DFT results

We ran DFT (r2SCAN) on GdNbO4 (space group P2/c, no. 13) (at T = 600 K) and found that its lattice thermal conductivity is 3.4 W/(m K), its isotopically pure lattice thermal conductivity is 3.4 W/(m K), its lattice thermal conductivity in 100 nm grains is 2.8 W/(m K), its lattice thermal diffusivity is 1.1 mm²/s, its isochoric heat capacity is 3.05 MJ/(m³ K) and its heat capacity weighted anharmonic linewidth percent of frequency is 4.5.
When WSe2 (space group P-6m2, no. 187) (at T = 600 K) is calculated with r2SCAN+rVV10, the lattice thermal conductivity (a) is 28 W/(m K), the lattice thermal conductivity (b) is 28 W/(m K) and the lattice thermal conductivity (c) is 0.75 W/(m K).
We ran DFT (r2SCAN) on K2ZrF6 (space group C2/c) (at 300 K) and found that its lattice thermal conductivity is 1.2 W/(m K), its isotopically pure lattice thermal conductivity is 1.2 W/(m K), its lattice thermal conductivity in 100 nm grains is 1.2 W/(m K), its lattice thermal diffusivity is 0.50 mm²/s, its isochoric heat capacity is 2.50 MJ/(m³ K) and its heat capacity weighted anharmonic linewidth percent of frequency is 5.9.
When TbMoB4 (space group Pbam, no. 55) (at T = 600 K) is calculated with DFT (r2SCAN), the lattice thermal conductivity (a) is 12 W/(m K), the lattice thermal conductivity (b) is 12 W/(m K) and the lattice thermal conductivity (c) is 16 W/(m K).
We ran DFT (r2SCAN) on CaRu2O6 (space group P-31m, no. 162) (at T = 600 K) and found that its lattice thermal conductivity (a) is 5.0 W/(m K), its lattice thermal conductivity (b) is 5.0 W/(m K) and its lattice thermal conductivity (c) is 2.3 W/(m K).
When BiFeIn2O6 (space group R3, no. 146) (at T = 300 K) is calculated with r2SCAN+U, the lattice thermal conductivity is 4.1 W/(m K), the isotopically pure lattice thermal conductivity is 4.1 W/(m K), the lattice thermal conductivity in 100 nm grains is 2.6 W/(m K), the lattice thermal diffusivity is 1.6 mm²/s, the isochoric heat capacity is 2.64 MJ/(m³ K) and the heat capacity weighted anharmonic linewidth percent of frequency is 3.3.
When BaGeP2 (space group I-42d, no. 122) (at T = 300 K) is calculated with r2SCAN+rVV10, the lattice thermal conductivity (a) is 1.9 W/(m K), the lattice thermal conductivity (b) is 1.9 W/(m K) and the lattice thermal conductivity (c) is 1.2 W/(m K).
We ran DFT (r2SCAN) on LaOS (space group Cmce, no. 64) (at T = 600 K) and found that its lattice thermal conductivity is 3.0 W/(m K), its isotopically pure lattice thermal conductivity is 3.0 W/(m K), its lattice thermal conductivity in 100 nm grains is 2.3 W/(m K), its lattice thermal diffusivity is 1.5 mm²/s, its isochoric heat capacity is 2.05 MJ/(m³ K) and its heat capacity weighted anharmonic linewidth percent of frequency is 4.7.
When MgZnO2 (space group P3m1) (at 600 K) is calculated with DFT (r2SCAN), the lattice thermal conductivity is 20 W/(m K), the isotopically pure lattice thermal conductivity is 21 W/(m K), the lattice thermal conductivity in 100 nm grains is 14 W/(m K), the lattice thermal diffusivity is 6.2 mm²/s, the isochoric heat capacity is 3.26 MJ/(m³ K) and the heat capacity weighted anharmonic linewidth percent of frequency is 2.1.
When Sr2ZnO3 (space group Pnma, no. 62) (at T = 600 K) is calculated with DFT (r2SCAN), the lattice thermal conductivity (a) is 2.1 W/(m K), the lattice thermal conductivity (b) is 2.7 W/(m K) and the lattice thermal conductivity (c) is 1.7 W/(m K).
When Cu2CdGeTe3Se (space group Cm, no. 8) (at T = 300 K) is calculated with r2SCAN+rVV10, the lattice thermal conductivity (a) is 4.5 W/(m K), the lattice thermal conductivity (b) is 4.2 W/(m K) and the lattice thermal conductivity (c) is 3.9 W/(m K).
We ran r2SCAN+rVV10 on B2 CsCl (at T = 300 K) and found that its lattice thermal conductivity is 1.3 W/(m K), its isotopically pure lattice thermal conductivity is 1.3 W/(m K), its lattice thermal conductivity in 100 nm grains is 0.90 W/(m K), its lattice thermal diffusivity is 1.1 mm²/s, its isochoric heat capacity is 1.19 MJ/(m³ K) and its heat capacity weighted anharmonic linewidth percent of frequency is 5.5. When CsCl (Pm-3m) is measured, the thermal conductivity is 0.95 W/(m K) (CsCl structure, 298 K).
When alpha-Ni2P2O7 (space group P21/c) (at 300 K) is calculated with r2SCAN+U, the lattice thermal conductivity (a) is 6.3 W/(m K), the lattice thermal conductivity (b) is 4.8 W/(m K) and the lattice thermal conductivity (c) is 5.9 W/(m K).
When Cu3O2F2 (space group P21/c, no. 14) (at T = 300 K) is calculated with DFT (r2SCAN), the lattice thermal conductivity (a) is 4.6 W/(m K), the lattice thermal conductivity (b) is 3.7 W/(m K) and the lattice thermal conductivity (c) is 3.3 W/(m K).
When NaSrAs (space group P-62m) (at 300 K) is calculated with r2SCAN+rVV10, the lattice thermal conductivity (a) is 2.5 W/(m K), the lattice thermal conductivity (b) is 2.5 W/(m K) and the lattice thermal conductivity (c) is 3.3 W/(m K).
When LiCo(SO4)F (space group P-1) (at 300 K) is calculated with r2SCAN+U, the lattice thermal conductivity (a) is 3.1 W/(m K), the lattice thermal conductivity (b) is 3.7 W/(m K) and the lattice thermal conductivity (c) is 2.9 W/(m K).